With r2SCAN+rVV10, we obtain for CuS2 (copper disulphide) in C2 a calculated least direct gap of 1.11 eV. With PBEsol, we obtain for the As_P defect in TiP2O7 (titanium diphosphate) in Pa-3 (sublattice concentration 1/8) a lattice constant a of 8.176 Å, a mean distance from the doped site to its 4 nearest neighbours of 1.701 Å and a change in volume per atom of 0.491 %. With r2SCAN, we obtain for CrFe2Pt in P4/mmm a magnetic moment of 0.48 μB per atom. Calculations on L12 scandium trialuminide (+1.6% equibiaxial strain in (111)) with PBEsol yield a resistivity from phonons at 300 K (in the basal plane) of 7.580 μΩ cm, a resistivity from phonons at 300 K (along c) of 7.330 μΩ cm, an electron-phonon coupling constant λ of 0.225 and an electrons' mean free path at 300 K of 19.07 nm.